Simulation summary

| compound | space group | theory | refractive index at 589 nm (across c) | refractive index at 589 nm (along c) |
|---|---|---|---|---|
| tetragonal Hg1 Si1 Te4 Tl2 | No. 121 | r²SCAN+rVV10 shifted to the HSE06 gap | 3.57 | 4.92 |